{"formula": "Pa₂CoC₂", "sg": "I4/mmm, #139", "xc": "DFT-r2SCAN", "E above hull [meV/atom]": 0.0, "atomization energy per atom [eV/atom]": 7.02, "electronic density of states at the Fermi level N(EF) [per eV per atom]": 0.51, "unrenormalised electronic heat capacity coefficient [mJ/(mol K²)]": 6.00, "ρ_calc [g/cc]": 11.73, "formation enthalpy with spin-orbit coupling [eV/atom]": -0.516}
{"formula": "KV3O8", "sg": "P21/m", "xc": "DFT-r2SCAN", "vibrational entropy at 50 K [J/(mol K)]": 22, "vibrational entropy at 100 K [J/(mol K)]": 67, "vibrational entropy at 200 K [J/(mol K)]": 161, "vibrational entropy at 298 K [J/(mol K)]": 239, "vibrational entropy at 600 K [J/(mol K)]": 412, "vibrational entropy at 1000 K [J/(mol K)]": 554}